Simulation summary

Compound; Symmetry; Functional; Result
elpasolite BiNaCs2Cl6; -; PBEsol; "unit-cell volume (40 atoms) 1260 Å³; volume per atom 31.49 Å³"
CH3Cl3Sn; Pnma; rVV10; unit cell volume (Z = 4) 610.2 Å³
Ni2FeMnB2; P-42m; PBEsol; unit cell volume (Z = 4) 205.2 Å³
InB3P2As2; Amm2; HSE12s; unit cell volume (16 atoms) 255.5 Å³